Calculated properties

PbO (lead oxide) in P2_13, No. 198
functional: vdW-DF-cx
remark: doubtful: this method may have relaxed the cell to another structure than the given one
volume of the unit cell: 149.4 Å³
number of formula units Z: 4
volume per atom: 18.68 Å³

CaCoRuSiGe in P4mm, No. 99
functional: GGA-PBEsol
volume of the unit cell (Z = 4): 322.7 Å³
volume per atom: 16.14 Å³

PbSnBeSe3 in I4mm
functional: r²SCAN
volume of the unit cell: 307.5 Å³
number of atoms in the cell: 12

SnSb4Te7 in P-3m1, No. 164
functional: rev-vdW-DF2
volume of the unit cell: 391.4 Å³
number of formula units Z: 1
volume per atom: 32.62 Å³

AgCu6Ge in Amm2
functional: GGA-PBEsol
volume of the unit cell: 199.5 Å³
number of atoms in the cell: 16
volume per atom: 12.47 Å³

MnNiPI in P3m1, No. 156
functional: GGA-PBE
volume of the unit cell (4 atoms): 74.18 Å³

Cr2Al intermetallic in I4/mcm, No. 140
functional: GGA-PBEsol
volume of the unit cell (12 atoms): 154.6 Å³

NaZnBi in P4/nmm
functional: r²SCAN
volume of the unit cell: 154.9 Å³
number of formula units Z: 2
volume per atom: 25.81 Å³